First-principles data

rhombohedral NbMn3 (R-3m) / DFT (r2SCAN) / cohesive energy: 3.95 eV/atom / states at Fermi level: 0.71 per eV per atom / unenhanced Sommerfeld coefficient: 6.72 mJ/(mol K²) / density: 7.38 g/cm³
cubic BaCaRh4 (F-43m) / DFT (r2SCAN) / cohesive energy: 4.56 eV/atom / states at Fermi level: 0.81 per eV per atom / unenhanced Sommerfeld coefficient: 11.40 mJ/(mol K²) / density: 8.60 g/cm³
hexagonal CePdAl (P-62m) / DFT (r2SCAN) / cohesive energy: 4.69 eV/atom / states at Fermi level: 1.30 per eV per atom / unenhanced Sommerfeld coefficient: 9.18 mJ/(mol K²) / density: 7.18 g/cm³ [observed: Sommerfeld coefficient 134.1 mJ/(mol K²) (in 7 T along c, 4f part, extrapolated to 0 K, specific heat)]
orthorhombic YbCmSe3 (Cmcm) / r²SCAN+rVV10 / cohesive energy: 4.87 eV/atom / states at Fermi level: 0.62 per eV per atom / unenhanced Sommerfeld coefficient: 1.76 ×10⁻⁴ k_B/K per atom / density: 8.51 g/cm³ / net moment: 6.14 μB per formula unit / formation energy with spin-orbit coupling: -1.976 eV/atom
tetragonal ZnIn14Sn (P4/mmm) / DFT (r2SCAN) / cohesive energy: 2.35 eV/atom / states at Fermi level: 0.43 per eV per atom / unenhanced Sommerfeld coefficient: 16.3 mJ/(mol K²) / density: 7.23 g/cm³ / formation energy with spin-orbit coupling: 0.045 eV/atom
tetragonal TiCrMn2 (P4/mmm) / DFT (r2SCAN) / cohesive energy: 3.73 eV/atom / states at Fermi level: 0.65 per eV per atom / unenhanced Sommerfeld coefficient: 6.12 mJ/(mol K²) / density: 6.09 g/cm³
tetragonal Ti2MnIn (P4/mmm) / DFT (r2SCAN) / cohesive energy: 3.95 eV/atom / states at Fermi level: 0.52 per eV per atom / unenhanced Sommerfeld coefficient: 4.92 mJ/(mol K²) / density: 6.56 g/cm³
cubic In7Sn (Fm-3m) / DFT (r2SCAN) / cohesive energy: 2.48 eV/atom / states at Fermi level: 0.46 per eV per atom / unenhanced Sommerfeld coefficient: 8.64 mJ/(mol K²) / density: 7.28 g/cm³ / formation energy with spin-orbit coupling: 0.030 eV/atom
monoclinic Cr4Rh3Ir2 (C2/m) / DFT (r2SCAN) / cohesive energy: 5.11 eV/atom / states at Fermi level: 0.84 per eV per atom / unenhanced Sommerfeld coefficient: 17.73 mJ/(mol K²) / density: 12.2 g/cm³ / formation energy with spin-orbit coupling: -0.169 eV/atom
tetragonal MoCr3Rh4 (I4/mmm) / DFT (r2SCAN) / cohesive energy: 4.87 eV/atom / states at Fermi level: 0.81 per eV per atom / unenhanced Sommerfeld coefficient: 15.20 mJ/(mol K²) / density: 9.96 g/cm³
orthorhombic CeUPo4 (Imm2) / r²SCAN+rVV10 / cohesive energy: 4.32 eV/atom / states at Fermi level: 0.61 per eV per atom / unenhanced Sommerfeld coefficient: 8.58 mJ/(mol K²) / density: 9.67 g/cm³ / formation energy with spin-orbit coupling: -0.859 eV/atom
orthorhombic MnFeAl2 (Cmmm) / DFT (r2SCAN) / cohesive energy: 4.06 eV/atom / states at Fermi level: 0.38 per eV per atom / unenhanced Sommerfeld coefficient: 3.56 mJ/(mol K²) / density: 5.11 g/cm³
Ba3Sr4Ca3 (Pm) / DFT (r2SCAN) / cohesive energy: 1.92 eV/atom / states at Fermi level: 0.73 per eV per atom / unenhanced Sommerfeld coefficient: 17.3 mJ/(mol K²) / density: 2.60 g/cm³
V2WAl (P4/mmm) / DFT (r2SCAN) / cohesive energy: 5.42 eV/atom / states at Fermi level: 0.72 per eV per atom / unenhanced Sommerfeld coefficient: 6.84 mJ/(mol K²) / density: 9.02 g/cm³ / formation energy with spin-orbit coupling: -0.181 eV/atom
tetragonal TiVCu (P4/nmm) / DFT (r2SCAN) / cohesive energy: 4.51 eV/atom / states at Fermi level: 0.80 per eV per atom / unenhanced Sommerfeld coefficient: 5.64 mJ/(mol K²) / density: 6.42 g/cm³
SrRh2Zn2 (I4/mmm) / DFT (r2SCAN) / cohesive energy: 3.48 eV/atom / states at Fermi level: 0.41 per eV per atom / unenhanced Sommerfeld coefficient: 4.90 mJ/(mol K²) / density: 7.44 g/cm³
monoclinic In5Ga6 (C2/m) / DFT (r2SCAN) / cohesive energy: 2.57 eV/atom / states at Fermi level: 0.40 per eV per atom / unenhanced Sommerfeld coefficient: 10.3 mJ/(mol K²) / density: 6.78 g/cm³
rhombohedral LaY4 (R-3m) / DFT (r2SCAN) / cohesive energy: 4.04 eV/atom / states at Fermi level: 0.94 per eV per atom / unenhanced Sommerfeld coefficient: 11.05 mJ/(mol K²) / density: 4.79 g/cm³
monoclinic SrPdNpSe3 (P21/m) / r²SCAN+rVV10 / cohesive energy: 4.84 eV/atom / states at Fermi level: 0.16 per eV per atom / unenhanced Sommerfeld coefficient: 2.22 mJ/(mol K²) / density: 7.16 g/cm³ / formation energy with spin-orbit coupling: -1.581 eV/atom
tetragonal Ti2MnGa (P4/mmm) / DFT (r2SCAN) / cohesive energy: 4.20 eV/atom / states at Fermi level: 0.79 per eV per atom / unenhanced Sommerfeld coefficient: 7.40 mJ/(mol K²) / density: 5.85 g/cm³
CeAmSe3 (Cmcm) / r²SCAN+rVV10 / cohesive energy: 4.98 eV/atom / states at Fermi level: 1.04 per eV per atom / unenhanced Sommerfeld coefficient: 12.25 mJ/(mol K²) / density: 7.41 g/cm³ / formation energy with spin-orbit coupling: -1.970 eV/atom
tetragonal La4Rh (I41/amd) / DFT (r2SCAN) / cohesive energy: 4.62 eV/atom / states at Fermi level: 0.91 per eV per atom / unenhanced Sommerfeld coefficient: 10.75 mJ/(mol K²) / density: 6.26 g/cm³
orthorhombic Ti2Mo4Si5 (Ibam) / DFT (r2SCAN) / cohesive energy: 5.59 eV/atom / states at Fermi level: 0.56 per eV per atom / unenhanced Sommerfeld coefficient: 14.4 mJ/(mol K²) / density: 6.48 g/cm³
monoclinic Ba5Ca (C2/m) / DFT (r2SCAN) / cohesive energy: 2.05 eV/atom / states at Fermi level: 0.69 per eV per atom / unenhanced Sommerfeld coefficient: 9.78 mJ/(mol K²) / density: 3.18 g/cm³